Calculated properties

Y₄Cu₂AuSb₈ (I4̄2m), (101) face by DFT-r2SCAN => r2SCAN energy change on adsorption of H₂O without dissociation -1.01 eV
KCuF₃ (I4/mcm), temperature: 300 by Boltzmann equation in PET-MAD, on a structure that the potential relaxed and DFT didn't => ratio of coherences' conductivity κ_C to total lattice thermal conductivity at 300 K (Boltzmann equation, machine-learned force field) 19.75 %, relative weight of the four-phonon channel in the scattering of phonons that carry heat, from MLIP-based Boltzmann transport at 300 K 18.2 %, phonon mean free path at 50% cumulative lattice thermal conductivity at 300 K (BTE, machine-learning potential) 5.8 nm, MLIP lattice thermal conductivity in the a direction at 300 K from the phonon BTE 2.67 W m-1 K-1, lattice contribution to the thermal conductivity along b at 300 K (Boltzmann transport, ML interatomic potential) 2.67 W m-1 K-1, κ_L,c(300 K) from MLIP + phonon BTE 3.30 W m-1 K-1
LaYC (Pmmn) by r2SCAN+rVV10 => formation energy from the elements -0.3 eV atom⁻¹
antiperovskite Sr₃BiN by r2SCAN+rVV10 => E_hull 0.0 meV/atom, E_coh per atom 3.75 eV atom⁻¹, density 5.74 g cm⁻³, E_form (SOC) -1.094 eV atom⁻¹
Rb2Mn3S4 (Ibam) by r2SCAN+rVV10 => root-mean-square displacement of Rb along one axis at 0 K 0.053 angstrom, root-mean-square displacement of Mn along one axis at 0 K 0.049 angstrom, root-mean-square displacement of S along one axis at 0 K 0.055 angstrom
cubic Fe₃O₄ by vdW-DF3-opt2 => lattice parameter a 8.314 angstrom; vs lab value: a = 8.396 Å (spinel, coexisting with wustite, quenched from 1000 C)
Ce4O3Cl4 (Pmm2) by DFT-HSE06 => calculated minimum vertical gap between the valence and conduction bands 1.54 eV
ordered Hg₀.₅Cd₀.₅S (Pmn2₁) by r2SCAN+rVV10 => volume 25 Å³/atom
Ni3Sn(PO4)4 (Pm) by r2SCAN+U => D(E_F) with spin-orbit interaction 0.08 per eV per atom
CsAuMgTe₂ (Cmme), (010) in-plane biaxial strain of +3% by DFT-HSE06 => softest optical mode frequency at q = 0 (negative if unstable) 20.70 cm-1
FeTeS (Pmn2₁) by DFT-r2SCAN => magnitude of e²qQ/h at the S site 17.2 MHz, highest S NQR frequency 8.81 MHz
CsBaSb (P4/nmm) by r2SCAN+rVV10 => electron DOS mass m_de 0.93 m0, conduction band effective density of states N_c at 300 K 2.2e+19 cm^-3, CB1–CB2 separation 0.00 eV, effective mass of a hole (m*_h) 1.2 m0, density of states effective mass of holes 2.4 m0, hole effective density of states (Nv) at 300 K 9.6e+19 cm^-3
ZrScCu2Si2 (P21/m), 1 + 1 superlattice by DFT-r2SCAN => average bond length from Zr to its 16 closest atoms 3.030 angstrom, average bond length from Sc to its 16 closest atoms 3.034 angstrom
SrYIn₄O₈ (R3m) by DFT-r2SCAN => stiffness coefficient c11 179 GPa, stiffness coefficient c12 105 GPa, stiffness coefficient c13 97.3 GPa, stiffness coefficient c33 187 GPa, stiffness coefficient c44 30.1 GPa, stiffness coefficient c14 7.7 GPa
TiRuRhIn (F4̄3m) by DFT-r2SCAN => stiffness coefficient c11 330 GPa, stiffness coefficient c12 145 GPa, stiffness coefficient c44 103 GPa
Sr₂Pd₃P₃ (Immm) by DFT-r2SCAN => N(E_F) 0.26 per eV per atom